{"compound": "rock-salt PbTe", "space_group": "Fm-3m", "method": "SCAN", "volume of the conventional unit cell (Z = 4) [Å³]": 272.7, "volume per atom [Å³]": 34.09}
{"compound": "Sn3SiC4", "space_group": "P-43m", "method": "TPSS", "conventional cell volume [Å³]": 117.3, "number of formula units Z": 1, "volume per atom [Å³]": 14.67}
{"compound": "magnesium beryllium nitride MgBe2N2", "space_group": "P-3m1", "method": "r2SCAN+rVV10", "unit cell volume [Å³]": 37.75, "number of formula units Z": 1}
{"compound": "Sn5SeTe4", "space_group": "I4/mmm", "method": "PET-OMAD-S (machine-learned potential)", "volume of the unit cell [Å³]": 601.5, "number of formula units Z": 2}
{"compound": "Ge2SnTe4", "space_group": "C2/m", "method": "PET-MAD-S 1.6 (machine-learned potential)", "cell volume [Å³]": 427.8, "number of formula units Z": 2}
{"compound": "intermetallic CoNiCuIn", "space_group": "Pmmm", "method": "vdW-DF2", "unit-cell volume (Z = 1) [Å³]": 59.14}
{"compound": "intermetallic CoCuAl3", "space_group": "P4/nmm", "method": "DFT (r2SCAN)", "unit cell volume [Å³]": 139.5, "number of formula units Z": 2, "volume per atom [Å³]": 13.95}
{"compound": "zirconium tin oxide ZrSnO4", "space_group": "Cmmm", "method": "SevenNet-l3i5 (machine-learned potential)", "cell volume V (Z = 2) [Å³]": 156.2}
{"compound": "Sc3Ti3Ru2Al4", "space_group": "I4/mmm", "method": "hybrid DFT (HSE06)", "conventional cell volume [Å³]": 397.9, "number of formula units Z": 2}
{"compound": "ScAlO3", "space_group": "R-3", "method": "rigid-ion Morse (force field)", "cell volume V (hexagonal axes) [Å³]": 301.1, "number of atoms in the cell": 30}
{"compound": "6R-CaSi2", "method": "DFT (r2SCAN)", "volume of the unit cell (hexagonal axes, Z = 6) [Å³]": 393.7, "volume per atom [Å³]": 21.87}
{"compound": "gallium scandium indium nitride Ga3Sc2In2N7", "space_group": "I4/mmm", "method": "DFT (PBEsol)", "cell volume [Å³]": 307.3, "number of atoms in the cell": 28}
{"compound": "In3Se2S", "space_group": "Cm", "method": "PET-OMAD-S+D3(BJ) (machine-learned potential)", "cell volume V (Z = 4) [Å³]": 634.3, "volume per atom [Å³]": 26.43}
{"compound": "Cu2In2S3O", "space_group": "Cm", "method": "DFT (PBEsol)", "volume of the unit cell [Å³]": 318.2, "number of formula units Z": 2, "volume per atom [Å³]": 19.89}
{"compound": "manganese ruthenium phosphide MnRuP", "space_group": "P-62m", "method": "HSE12s", "remark": "not the ground state", "cell volume [Å³]": 122.3, "number of atoms in the cell": 9}
{"compound": "RbBrF6", "space_group": "R-3m", "method": "PET-MAD-S 1.6 (machine-learned potential)", "unit cell volume (hexagonal axes) [Å³]": 392.5, "number of formula units Z": 3}
{"compound": "hafnium titanium oxide HfTiO4", "space_group": "Pmn2_1", "method": "DFT (PBEsol)", "conventional cell volume [Å³]": 222.3, "number of atoms in the cell": 12}
{"compound": "hafnium titanium silicide HfTiSi", "space_group": "P4/nmm", "method": "SCAN+rVV10", "cell volume V [Å³]": 101.4, "number of atoms in the cell": 6}
{"compound": "intermetallic Ir2CuAl", "space_group": "P4/mmm", "method": "DFT (PBEsol)", "unit-cell volume (Z = 1) [Å³]": 52.05}
{"compound": "Cs3KAu2AsP", "space_group": "Pm", "method": "OFR2", "volume of the unit cell [Å³]": 264.7, "number of formula units Z": 1}
{"compound": "lithium cadmium fluoride LiCdF3", "space_group": "Pm-3m", "method": "DFT-LDA", "unit cell volume (5 atoms) [Å³]": 46.74}
{"compound": "TaNbPN", "space_group": "P1", "method": "PET-MAD-S 1.6 (machine-learned potential)", "cell volume [Å³]": 108.3, "number of formula units Z": 2}
{"compound": "TaRuW2Mo2", "space_group": "I4/mmm", "method": "r2SCAN+D3(BJ)-ATM", "unit cell volume [Å³]": 376.6, "number of formula units Z": 4}
{"compound": "thallium zirconium telluride Tl4ZrTe4", "space_group": "P-1", "method": "DFT (r2SCAN)", "unit cell volume [Å³]": 313.0, "number of formula units Z": 1}
{"compound": "zinc molybdenum oxide ZnMoO4", "space_group": "P2/c", "method": "DFT (r2SCAN)", "unit cell volume [Å³]": 130.8, "number of formula units Z": 2}
{"compound": "Zn2Hg2SSe3", "space_group": "Cm", "method": "Stillinger-Weber (force field)", "unit-cell volume (16 atoms) [Å³]": 394.2}
{"compound": "Ca2TaO3", "space_group": "C2/m", "method": "DFT (PBEsol)", "cell volume V (12 atoms) [Å³]": 144.0}
{"compound": "potassium copper antimonide KCu2Sb", "space_group": "P-3m1", "method": "vdW-DF3-opt2", "unit cell volume (Z = 2) [Å³]": 209.4}
{"compound": "Sn4S5Se3", "space_group": "Cm", "method": "DFT (PBEsol)", "cell volume V [Å³]": 584.5, "number of formula units Z": 2}
{"compound": "cesium sodium lutetium hydride Cs2NaLuH6", "space_group": "Fm-3m", "method": "DFT (r2SCAN)", "unit cell volume (Z = 4) [Å³]": 763.2}
{"compound": "GaBPAs", "space_group": "R3m", "method": "DFT (PBEsol)", "cell volume V (hexagonal axes, Z = 3) [Å³]": 201.3}
{"compound": "intermetallic RhPb2", "space_group": "Cmce", "method": "DFT (PBEsol)", "unit-cell volume [Å³]": 542.6, "number of formula units Z": 8}